First-principles data

r2SCAN predicts that cubic TiNbFeCo in F-43m has a 400–700 nm absorption cross section per volume of a sphere in water in the small-particle limit of 9.8 μm²/μm³ and a 700–1350 nm absorption cross section per volume of a sphere in water in the small-particle limit of 4.9 μm²/μm³.
r2SCAN predicts that hexagonal AlNb3O6 in P6322 has a volume of 11.0 Å³ per atom.
r2SCAN predicts that orthorhombic SrMgO2 in Pnma (temp. 300 K) has a median v_g of heat-carrying phonons along the direction of lowest κ of 2.2 km/s and a median phonon scattering time for heat-carrying modes in the direction of poorest heat conduction of 7.8 ps.
evGW0@PBEsol predicts that tetragonal Mg2Zn2SeTe3 in P-4m2 has a calculated bandgap energy of 2.79 eV.
r2SCAN predicts that tetragonal Sr2Pd4InGe3 in P-4m2 has a 400–700 nm absorption cross section per volume of a sphere in water in the small-particle limit of 37 μm²/μm³ and a 700–1350 nm absorption cross section per volume of a sphere in water in the small-particle limit of 5.0 μm²/μm³.
MN12-L predicts that monoclinic Mg2Hf2AsP3 in Pm (at 3 GPa) has a density of states within about 0.2 eV of the Fermi energy of 0.118 states/eV per atom.
r2SCAN predicts that monoclinic BiSnO2F in P21/m has an average self-force constant of Bi of 183 N/m, an average self-force constant of Sn of 171 N/m, an average self-force constant of O of 153 N/m and an average self-force constant of F of 67 N/m.
r2SCAN gives orthorhombic PdP2O6 in Pmna a static dielectric constant κ of 4.8.
r2SCAN gives cubic KBaBi in F-43m a ΔE_f of -0.89 eV atom⁻¹.
HSE06 with spin–orbit coupling gives mobile electrons in trigonal Mg2ZnO3 in P-3m1 a Seebeck coefficient at room temperature and a carrier concentration of 1e+18 cm⁻³ of -352 uV/K, a Seebeck coefficient at room temperature and a carrier concentration of 1e+19 cm⁻³ of -168 uV/K and a Seebeck coefficient at room temperature and a carrier concentration of 1e+20 cm⁻³ of -47 uV/K.
r2SCAN gives orthorhombic La2MnRh2 in Immm an elastic constant C11 of 124 GPa, an elastic constant C12 of 61.9 GPa, an elastic constant C13 of 74.7 GPa, an elastic constant C22 of 127 GPa, an elastic constant C23 of 49.2 GPa and an elastic constant C33 of 126 GPa.
r2SCAN predicts that CdSbO2Cl in P21/m has a cadmium electric field gradient (V_zz) of 7.64 ×10²¹ V/m², an electric field gradient asymmetry η at the cadmium nucleus of 0.43, an antimony electric field gradient (V_zz) of -34.4 ×10²¹ V/m², an electric field gradient asymmetry η at the antimony nucleus of 0.33, an absolute value of the nuclear quadrupole coupling constant of antimony of 452 MHz and a highest Sb NQR frequency of 133 MHz.